Simulation summary

Calculations on CsMnBr3 (space group P63/mmc) with LAK yield a unit-cell volume (10 atoms) of 334.0 Å³. Calculations on graphite (carbon) (space group P6_3/mmc) with B3LYP (remark: it relaxed far from the starting structure) yield a volume of the conventional unit cell (4 atoms) of 64.12 Å³. With HSE, we obtain for Ca3Cd2Sb4 (space group C2/m) a cell volume of 521.2 Å³ and a number of formula units Z of 2. With r2SCAN+rVV10, we obtain for LiCd2AlS4 (space group P2_1) a volume of the conventional unit cell of 354.6 Å³ and a number of atoms in the cell of 16.